[r2SCAN with HSE06 band edges] RhSbP (space group P2₁/c, #14): p type limit above valence band = -0.80 eV, n type limit below conduction band = -0.67 eV
[r2SCAN with HSE06 band edges] sulvanite-type Cu₃VSe₄: p type limit above valence band = -0.66 eV, n type limit below conduction band = 0.08 eV
[r2SCAN with HSE06 band edges] CaS₃O₁₀ (space group P2₁/c, #14) (remark: only lower bounds): p type limit above valence band = 0.38 eV
[r2SCAN+rVV10 with HSE06 band edges] Ag₂CdGeTe₂Se₂ (space group C2, #5): p type limit above valence band = 0.20 eV, n type limit below conduction band = 0.22 eV
[r2SCAN with HSE06 band edges] WSb₂O₆ (space group P1̄, #2): p type limit above valence band = 0.98 eV, n type limit below conduction band = -0.30 eV